La3Zn2Ge in P4/mmm | SG4 | unit cell volume 150.6 Å³ | number of formula units Z 1 | volume per atom 25.11 Å³
WOs₂Sn in P4/mmm | DFT (PBEsol) | unit cell volume (Z = 1) 63.01 Å³